Calculated properties

Within r2SCAN+rVV10, 3R-MoS2 in R3m is found to have a sliding barrier ΔE_slide of 1.78 meV/Å² and an interlayer slip barrier (harder-to-shear interface if there are two) of 1.78 meV/Å².

Within r2SCAN+rVV10, γ-InSe in No. 160 is found to have a sliding barrier ΔE_slide of 1.47 meV/Å².

Zr2BCl2 in R-3m was studied in rev-vdW-DF2, where its sliding barrier ΔE_slide equals 1.07 meV/Å² and its interlayer slip barrier (harder-to-shear interface if there are two) equals 1.07 meV/Å².

YCI in No. 12 was studied in r2SCAN+rVV10, where its sliding barrier ΔE_slide equals 0.98 meV/Å² and its interlayer slip barrier (harder-to-shear interface if there are two) equals 0.98 meV/Å².

Nb2CCl2 in No. 166 was studied in rev-vdW-DF2, where its sliding barrier ΔE_slide equals 1.06 meV/Å² and its interlayer slip barrier (harder-to-shear interface if there are two) equals 1.06 meV/Å².

Within r2SCAN+rVV10, Cu2As4S3Cl2 in P21/m is found to have a sliding barrier ΔE_slide of 14.08 meV/Å² and an interlayer slip barrier (harder-to-shear interface if there are two) of 14.98 meV/Å².

Ba2LaN2 in No. 166 was studied in r2SCAN+rVV10, where its sliding barrier ΔE_slide equals 0.07 meV/Å².

Within r2SCAN+rVV10, 1T-PtSe2 is found to have a sliding barrier ΔE_slide of 4.14 meV/Å² and an interlayer slip barrier (harder-to-shear interface if there are two) of 4.14 meV/Å².

Within optB86b-vdW, Sc2SiI2 in No. 166 is found to have a sliding barrier ΔE_slide of 1.20 meV/Å² and an interlayer slip barrier (harder-to-shear interface if there are two) of 1.20 meV/Å².